r2SCAN meta-GGA predicts that Ti2CN [R-3m, #166] has a density of 5.16 g/cm3, a formation energy with respect to competing phases of 1 meV atom⁻¹, an E_coh of 6.94 eV/atom and a DOS at the Fermi level of 0.33 per eV per atom.